Computed values

[r2SCAN] trigonal Ba₅Sr₂Au₂ (P-3m1): cell volume V (Z = 1) = 479.2 Å³
[r2SCAN] rhombohedral GdLiO₂ (R-3m): unit-cell volume (hexagonal axes, 12 atoms) = 188.6 Å³
[r2SCAN] rhombohedral La₆RuRh₂Pd (R3): unit cell volume (hexagonal axes, Z = 3) = 892.5 Å³
[rev-vdW-DF2] ZrWSe2Te2 (P-3m1): conventional cell volume (6 atoms) = 146.9 Å³
[r2SCAN] cubic Sc₄Ir₇Si₆ (Im-3m): unit cell volume (Z = 2) = 516.5 Å³, volume per atom = 15.19 Å³
[r2SCAN+rVV10] Na(NH3)I (P21/m): unit cell volume (12 atoms) = 202.4 Å³, volume per atom = 16.87 Å³
[rev-vdW-DF2] trigonal ScGe₂SbTe₅ (P3m1): unit cell volume (Z = 1) = 262.4 Å³
[PBEsol] Zr3AgZn2 (P4/mmm): unit cell volume (6 atoms) = 110.2 Å³
[rVV10] hexagonal Lu₄C₂SSe (P-6m2): cell volume = 148.2 Å³, number of formula units Z = 1, volume per atom = 18.53 Å³
[r2SCAN] orthorhombic LaYO₃ (Pnma): unit cell volume = 305.6 Å³, number of formula units Z = 4
[r2SCAN] orthorhombic La₄RhCu₃ (Pmm2): cell volume (Z = 1) = 197.9 Å³
[PET-OMat-S (machine-learned potential)] CrNbO4 (I-4m2): unit cell volume = 151.6 Å³, number of formula units Z = 2
[LDA] Cd5ZnSSe5 (P3m1): conventional cell volume = 305.9 Å³, number of atoms in the cell = 12, volume per atom = 25.49 Å³
[r2SCAN] tetragonal MnFeAs (P4/nmm): volume of the conventional unit cell (Z = 2) = 87.78 Å³
[r2SCAN] orthorhombic Cs₂PdPt₂Se₄ (Fmmm): volume of the unit cell = 1075 Å³, number of formula units Z = 4
[PBE] InBi (P63/mmc): unit-cell volume (4 atoms) = 127.5 Å³
[r2SCAN] tetragonal Cs₃CuO₄ (I-42m): volume of the unit cell (16 atoms) = 381.1 Å³
[r2SCAN] cubic CsTlF₃ (Fm-3m): conventional cell volume (Z = 8) = 877.6 Å³
[PBEsol] orthorhombic CaW₁₅Rh₄₈ (Fmm2): cell volume = 3566 Å³, number of formula units Z = 4
[r2SCAN] tetragonal NbRh (P4/mmm): conventional cell volume (2 atoms) = 31.26 Å³, volume per atom = 15.63 Å³
[r2SCAN] trigonal Ni₂RuRh₂ (P-3m1): volume of the conventional unit cell = 63.25 Å³, number of atoms in the cell = 5
[rev-vdW-DF2] rhombohedral Pb₂SSe (R-3m): unit cell volume (hexagonal axes, 12 atoms) = 334.5 Å³
[PET-OMat-S (machine-learned potential)] Ba3Fe2PbO9 (P-3m1) (remark: not the ground state): cell volume = 212.1 Å³, number of atoms in the cell = 15
[PBEsol] cubic SrMg₄Sc (F-43m): volume of the unit cell = 631.3 Å³, number of formula units Z = 4